Computed values

Within r2SCAN and r2SCAN+rVV10, Ag2ZnI4 [Pmn21] is found to have an εs of 6. Within r2SCAN and r2SCAN+rVV10, thallium hexachlorostannate [#225] is found to have an εs of 18. Within r2SCAN, half-Heusler TiPtGe [F-43m] (+1.5% uniaxial strain along [110]) is found to have an εs of 23. Within PBEsol, SrAlInSnO₆ [#146] is found to have an εs of 13. Ba₂AgAuO₄ [#12] was studied in r2SCAN (remark: doubtful), where its εs equals 17. Within PBEsol, K₂N₃Br [#127] is found to have an εs of 7. Within r2SCAN and r2SCAN+rVV10, BaHgS₂ [#26] is found to have an εs of 14. Within r2SCAN+U and HSE06, pyroxene NaMnGe₂O₆ is found to have an εs of 9.